DFT-r2SCAN predicts that ZrRh6Al5 (Cmmm) has a resistivity times mean free path along worst axis of 34.9 ×10⁻¹⁶ Ω m².
DFT-r2SCAN gives Y2Pd12Ga7 (P-3) a resistivity times mean free path along worst axis of 21.2 ×10⁻¹⁶ Ω m².
DFT-r2SCAN predicts that Mg2Zr2C (R-3m) has a resistivity times mean free path along worst axis of 37.8 ×10⁻¹⁶ Ω m².
DFT-r2SCAN predicts that Sc2Cu3Zn (P63/mmc) has a resistivity times mean free path along worst axis of 12.2 ×10⁻¹⁶ Ω m².
DFT-r2SCAN gives ScNi2Cu4 (I4/mmm) a resistivity times mean free path along worst axis of 20.3 ×10⁻¹⁶ Ω m².
DFT-r2SCAN gives MgHf5Rh6 (Immm) a resistivity times mean free path along worst axis of 23.4 ×10⁻¹⁶ Ω m².
DFT-r2SCAN predicts that VFeP (P21/m) has a resistivity times mean free path along worst axis of 132 ×10⁻¹⁶ Ω m².
DFT-r2SCAN predicts that Y3Au4In7 (C2/m) has a resistivity times mean free path along worst axis of 40.1 ×10⁻¹⁶ Ω m².
DFT-r2SCAN gives La2MnPt6B (R-3m) a resistivity times mean free path along worst axis of 47.1 ×10⁻¹⁶ Ω m².
DFT-r2SCAN gives LaSc2Pd (P4/mmm) a resistivity times mean free path along worst axis of 56.3 ×10⁻¹⁶ Ω m².
DFT-r2SCAN gives Ag3GeSe2S2 (C2) a resistivity times mean free path along worst axis of 28.9 ×10⁻¹⁶ Ω m².
DFT-r2SCAN predicts that Ba2Pt2Sn (C2/c) has a resistivity times mean free path along worst axis of 34.2 ×10⁻¹⁶ Ω m².
r²SCAN+rVV10 gives MgIn4GeSe8 (R3m) a resistivity times mean free path along worst axis of 285 ×10⁻¹⁶ Ω m².
DFT-r2SCAN predicts that LaIrGa (P-62m) has a resistivity times mean free path along worst axis of 21.6 ×10⁻¹⁶ Ω m².
DFT-r2SCAN gives Sr2PtCu3Ga4 (P-4m2) a resistivity times mean free path along worst axis of 29.0 ×10⁻¹⁶ Ω m².
DFT-r2SCAN gives Rh2CoSn (I4/mmm) a resistivity times mean free path along worst axis of 26.4 ×10⁻¹⁶ Ω m² and a spin polarisation of current of 73 %.
DFT-r2SCAN predicts that LaCu3Ga2 (Cmmm) has a resistivity times mean free path along worst axis of 14.4 ×10⁻¹⁶ Ω m².
DFT-r2SCAN predicts that Zr4RhBi2 (I4/mcm) has a resistivity times mean free path along worst axis of 87.3 ×10⁻¹⁶ Ω m².
DFT-r2SCAN gives LaCu2Zn2 (I4/mmm) a resistivity times mean free path along worst axis of 11.2 ×10⁻¹⁶ Ω m².
DFT-r2SCAN predicts that YAu2ZnGa2 (P-3m1) has a resistivity times mean free path along worst axis of 15.2 ×10⁻¹⁶ Ω m².
DFT-r2SCAN predicts that EuMn4Al8 (I4/mmm) has a resistivity times mean free path along worst axis of 19.6 ×10⁻¹⁶ Ω m² and a spin polarisation of current of 28 %.
DFT-r2SCAN gives MgPdAuGa (Pmmm) a resistivity times mean free path along worst axis of 10.2 ×10⁻¹⁶ Ω m².
DFT-r2SCAN predicts that Ca11Zn4In9 (Cmmm) has a resistivity times mean free path along worst axis of 65.0 ×10⁻¹⁶ Ω m².
DFT-r2SCAN gives AgAl2 (P-3m1) a resistivity times mean free path along worst axis of 12.7 ×10⁻¹⁶ Ω m².
DFT-r2SCAN predicts that Ba2Pd4Zn3In (P-4m2) has a resistivity times mean free path along worst axis of 32.5 ×10⁻¹⁶ Ω m².
DFT-r2SCAN predicts that V2Co3Ni3 (Pmmm) has a resistivity times mean free path along worst axis of 21.2 ×10⁻¹⁶ Ω m² and a spin polarisation of current of -32 %.
DFT-r2SCAN gives NbPd4Au3 (I4/mmm) a resistivity times mean free path along worst axis of 45.7 ×10⁻¹⁶ Ω m².
DFT-r2SCAN gives Mg2Au4ZnAl (R-3m) a resistivity times mean free path along worst axis of 10.4 ×10⁻¹⁶ Ω m².
DFT-r2SCAN predicts that Y6Au2Al (Immm) has a resistivity times mean free path along worst axis of 34.6 ×10⁻¹⁶ Ω m².
DFT-r2SCAN gives BaSr4Nb5O15 (P4/mmm) a resistivity times mean free path along worst axis of 17.7 ×10⁻¹⁶ Ω m².
DFT-r2SCAN predicts that Ca2AuZn4Ge3 (P-4m2) has a resistivity times mean free path along worst axis of 54.0 ×10⁻¹⁶ Ω m².
DFT-r2SCAN predicts that Ca2YAg2Al7 (R-3m) has a resistivity times mean free path along worst axis of 30.5 ×10⁻¹⁶ Ω m².